Simulation summary

We ran r²SCAN on Mn2B3 (Cmcm) and found that its conventional cell volume is 163.2 Å³ and its number of formula units Z is 4. When zinc-blende CdSe (F-43m) is calculated with PBE+D3(BJ), the cell volume (Z = 4) is 229.1 Å³. We ran PET-OMat-S (machine-learned potential) on Sn2Ge3Se2Te3 (Cm) and found that its unit cell volume is 573.4 Å³, its number of atoms in the cell is 20 and its volume per atom is 28.67 Å³. We ran HSE on CaYCuSe3 (Cmcm) and found that its cell volume is 561.0 Å³ and its number of atoms in the cell is 24. When Ni6IrPt (P4/mmm) is calculated with r²SCAN, the unit cell volume is 94.16 Å³ and the number of atoms in the cell is 8. We ran PET-OMat-S (machine-learned potential) on AuPbBi (P3m1) and found that its unit cell volume is 91.79 Å³ and its number of atoms in the cell is 3. We ran optB88-vdW on Ga2NAs (P3m1) and found that its cell volume V (Z = 1) is 69.20 Å³ and its volume per atom is 17.30 Å³. We ran HSE on BaPdF6 (Fm-3m) and found that its volume of the conventional unit cell (32 atoms) is 712.0 Å³. We ran MACE-MPA-0 (machine-learned potential) on YTiPtPd (F-43m) and found that its volume of the unit cell (16 atoms) is 301.5 Å³. When ZnHgSSe (R3m) is calculated with Stillinger-Weber (force field), the unit cell volume (hexagonal axes) is 288.1 Å³, the number of formula units Z is 3 and the volume per atom is 24.01 Å³. We ran GGA-PBE on cubic CsPbF3 (Pm-3m) and found that its conventional cell volume is 117.7 Å³ and its number of atoms in the cell is 5. We ran r²SCAN on VMo2C2 (R-3m) and found that its volume of the unit cell (hexagonal axes) is 165.4 Å³ and its number of atoms in the cell is 15. We ran GGA-PBEsol on Ga2ScAsS3 (Cm) and found that its conventional cell volume is 337.6 Å³ and its number of atoms in the cell is 14. When Li3BrCl2 (P-3m1) is calculated with HSE, the volume of the unit cell is 108.0 Å³ and the number of atoms in the cell is 6. When W5RuPt4 (P4/mmm) is calculated with GGA-PBEsol, the unit cell volume (Z = 1) is 149.8 Å³ and the volume per atom is 14.98 Å³. When NaCm3SiS7 (P6_3) is calculated with r²SCAN, the cell volume V (24 atoms) is 513.4 Å³ and the volume per atom is 21.39 Å³. When WS3 (P4/ncc) is calculated with HSE06+D3, the unit cell volume (16 atoms) is 387.5 Å³. We ran r²SCAN on ZrCo2Be2 (I4/mmm) and found that its unit cell volume (10 atoms) is 116.9 Å³. We ran r²SCAN on Hf4Zr12C15 (Im-3m) and found that its volume of the unit cell (Z = 2) is 827.7 Å³. When SnHfO4 (Cmmm) is calculated with GGA-PBEsol, the volume of the conventional unit cell is 148.4 Å³, the number of formula units Z is 2 and the volume per atom is 12.37 Å³. We ran LDA on MgCd2NiO4 (P3m1) and found that its volume of the conventional unit cell (Z = 1) is 105.0 Å³. When Bi2AsSe3 (P-3m1) is calculated with r2SCAN+D4, the cell volume V (Z = 2) is 334.3 Å³. We ran r²SCAN on Co2MnSb (P4/mmm) and found that its unit-cell volume (4 atoms) is 54.04 Å³. When Ba2CrNbS4O2 (I4/mmm) is calculated with MACE-MPA-0 (machine-learned potential) (remark: not the ground state), the unit cell volume is 407.4 Å³, the number of formula units Z is 2 and the volume per atom is 20.37 Å³.